DFT results

Q: What does r2SCAN+U give for KMnVO4 in R-3?
A: The maximum local magnetic moment is 4.16 μB, the net magnetization is 0.00 T and the ferromagnetic stabilization energy relative to the lowest competing magnetic order is -60 meV per magnetic atom.

Task: estimate the r2SCAN result for La2RhAu3Zn4 in P-4m2.
Answer: ωp 4.13 eV, vF,rms 4.97 ×10⁵ m/s, bulk resistivity × electron mean free path 15.6 ×10⁻¹⁶ Ω m², smallest principal plasma frequency 3.74 eV, ωp,max 4.32 eV and product of bulk resistivity and mean free path (ρ0λ) along the optimal axis 13.8 ×10⁻¹⁶ Ω m²

Task: estimate the r2SCAN result for Mg3Rh2Ag intermetallic in P4/mmm.
Answer: CIELAB lightness L* 83, colour parameter a* 2, CIE b* 6 and chroma C* 7

Task: estimate the HSE06 result for In4NAs3 in Amm2 (at the lattice parameters of In4NP3).
Answer: calculated electronic band gap 0.00 eV

Q: What does r2SCAN shifted to the HSE06 gap give for the cesium indium oxide CsIn3O5 in Pnma?
A: The refractive index n (λ → ∞) is 1.94, the optical dielectric constant is 3.78, the index of refraction n for 589 nm light is 2.00, the long-wavelength birefringence is 0.047, the birefringence at 589 nm is 0.044 and the Abbe's number is 22.

Q: What does r2SCAN give for the calcium rhodium phosphide CaRh2P2 in P-3m1?
A: The unscreened plasma energy of the conduction electrons is 5.30 eV, the minimum unscreened ħω_p over polarizations is 3.43 eV, the lowest plasmon frequency is 18.89 eV, the absorptance averaged over the solar spectrum in the opaque limit is 45 %, the T_lum (film thickness 10 nm) is 30 % and the hyperbolic spectral bandwidth Δ(ħω) is 0.00 eV.

Q: What does r2SCAN give for Ca2Pd4Ga3Al in P-4m2?
A: The worst-axis ρ0λ is 21.3 ×10⁻¹⁶ Ω m².

Task: estimate the HSE06 result for the indium gallium aluminum phosphide InGaAl4P6 in P3m1.
Answer: calculated electronic band gap 1.82 eV